First-principles data

tetragonal Ir5 Ni1 (P4/mmm, #123) by PBEsol+DMFT => Sommerfeld coefficient γ 15.372 mJ/(mol K²)